BaCN2 in I4/mcm, tetragonal was studied in r²SCAN+rVV10, where its unit cell volume equals 256.8 Å³ and its number of formula units Z equals 4.

Within r²SCAN+rVV10, Rb3PaPu3Se8 in R-3m, rhombohedral is found to have a unit cell volume (hexagonal axes, Z = 3) of 1512 Å³.

Hf2CSi in Pmmn was studied in DFT-PBE, where its unit cell volume equals 127.1 Å³ and its number of atoms in the cell equals 8.

Within DFT (r2SCAN), Y2Rh5GaB2 in P4/mbm is found to have a unit cell volume of 282.6 Å³, a number of atoms in the cell of 20 and a volume per atom of 14.13 Å³.